Q: What does r2SCAN+rVV10 give for tetragonal In2Mg2Ba (space group I4/mmm, no. 139)?
A: The volume is 29 Å³/atom.

Q: What does r2SCAN+rVV10 give for tetragonal Hf2GaAsTe2 (space group P-4m2, no. 115)?
A: The density is 9.89 g/cm³, the energy above competing phases is 64 meV/atom, the cohesive energy is 4.92 eV/atom and the states at Fermi level is 0.11 per eV per atom.

Task: estimate the r2SCAN result for VWC (space group Pmn21).
Answer: lowest optical phonon at the zone centre (negative if imaginary) 135.4 cm⁻¹

Q: What does HSE06 give for trigonal HfAsPS2 (space group P3m1, no. 156)?
A: The computed band gap is 0.3 eV.